{"formula": "orthorhombic Ga1 Ni1 O4 Sc1", "sg": "Imma, no. 74", "xc": "r²SCAN+U", "quadrupole coupling size (Sc) [MHz]": 5.65, "highest NQR line (Sc) [MHz]": 1.11, "field gradient Vzz (Ga) [×10²¹ V/m²]": -1.71, "field gradient's asymmetry (Ga)": 0.04, "quadrupole coupling size (Ga) [MHz]": 7.06, "highest NQR line (Ga) [MHz]": 3.53}
{"formula": "tetragonal Ag1 Cu3", "sg": "P4/mmm, no. 123", "xc": "HSE06 hybrid DFT", "density of states within about 0.2 eV of the Fermi level [states/eV per atom]": 0.229}
{"formula": "rhombohedral B4 Gd1 O12 Sc3", "sg": "R32, no. 155", "xc": "r²SCAN shifted to the HSE06 gap", "refractive index at 589 nm (across c)": 1.77, "refractive index at 589 nm (along c)": 1.72}
{"formula": "monoclinic Ca1 Ge1 O5 Si1", "sg": "C2/c, no. 15", "xc": "r2SCAN meta-GGA", "electron mass (at 16° from c) [m_e]": 0.43, "electron mass (along b) [m_e]": 0.50, "electron mass (at 16° from the normal to the bc plane) [m_e]": 0.54}